Simulation summary

We ran r²SCAN on orthorhombic Cu2In3Sn (space group Fmm2, orthorhombic) and found that its cell volume (Z = 4) is 473.5 Å³ and its volume per atom is 19.73 Å³.